{"formula": "KInS2", "sg": "P63/mmc", "xc": "HSE", "computed band-gap energy [eV]": 3.03}
{"formula": "MFM-300(V(III)) (C16H8O10V2)", "xc": "HSE", "computed band-gap energy [eV]": 3.12}
{"formula": "Ga3AlSb4", "sg": "Cm", "xc": "PBE0", "computed band-gap energy [eV]": 1.09}
{"formula": "MgZn2S3", "sg": "P3m1", "case": "-0.5% equibiaxial strain in (0001)", "xc": "LDA", "computed band-gap energy [eV]": 2.51}
{"formula": "LiTi3O6", "sg": "Cm", "xc": "r²SCAN", "computed band-gap energy [eV]": 0.00}
{"formula": "ReOF3", "sg": "P42/mnm", "xc": "HSE", "computed band-gap energy [eV]": 0.00}
{"formula": "Mn(SO2)2(AsF6)2", "sg": "Fdd2", "xc": "r2SCAN+U", "computed band-gap energy [eV]": 3.02}
{"formula": "K2AgNiCl6", "sg": "I4/m", "xc": "HSE", "computed band-gap energy [eV]": 0.72}